Compound  Space group  Functional  Result  lab value
Mg₃CoO₄  Cmmm, #65  HSE06 hybrid DFT  theoretical min. direct gap 4.46 eV  -
Ag₂CdSiTe₄  I-42m, #121  r2SCANh  theoretical min. direct gap 1.17 eV; theoretical band gap including spin-orbit coupling 0.96 eV; density ρ 5.72 g/cm^3; energy above the lowest-energy combination of other phases 4 meV per atom  -
ZnTa₂O₆  Imm2, #44  HSE06 hybrid DFT  theoretical min. direct gap 4.54 eV  ZnTa2O6 (Pbcn): band gap = 4.36 eV
RbMoO₂F₃  Imma, #74  HSE06 hybrid DFT  theoretical min. direct gap 5.17 eV; theoretical band gap including spin-orbit coupling 5.14 eV  -